First-principles data

* cubic elpasolite Cs2KMnF6: PBE0 (remark: in the listed cell's axes, as a mean over any domains of the calculated I4/mmm structure) stiffness matrix element C11 62.9 GPa, stiffness matrix element C12 19.2 GPa, stiffness matrix element C13 19.2 GPa, stiffness matrix element C33 62.9 GPa, stiffness matrix element C44 14.2 GPa, stiffness matrix element C66 14.2 GPa